Simulation summary

1. Ru$_2$Sc$_7$Te$_2$ (Imm2): r²SCAN formation energy from the elements -0.75 eV atom⁻¹
2. Pt$_2$HfSc (Cmcm): r²SCAN formation energy from the elements -1.24 eV atom⁻¹
3. Ta5Mn (Cmmm): r²SCAN formation energy from the elements 0.04 eV atom⁻¹
4. Ta2Fe3Ga (R-3m): r²SCAN formation energy from the elements -0.20 eV atom⁻¹
5. Ti3VCN3 (Pmm2): LAK (remark: doubtful: it includes the strain energy of another functional's geometry) formation energy from the elements -1.48 eV atom⁻¹
6. AsSe$_2$ (C2/m): r²SCAN+rVV10 formation energy from the elements -0.07 eV atom⁻¹
7. Ba2Zn3Ga (Pmm2): BEEF-vdW formation energy from the elements -0.30 eV atom⁻¹
8. UPtSn (P-62m): r²SCAN formation energy from the elements -0.75 eV atom⁻¹
9. C19H16N2O (P-1): r²SCAN+rVV10 formation energy from the elements -0.03 eV atom⁻¹
10. CdBaH$_4$ (Pnma): r²SCAN formation energy from the elements -0.34 eV atom⁻¹
11. WMoO6 (P21/c): r²SCAN formation energy from the elements -2.19 eV atom⁻¹
12. ZrRb$_2$SiO$_5$ (Pnma): r²SCAN formation energy from the elements -2.94 eV atom⁻¹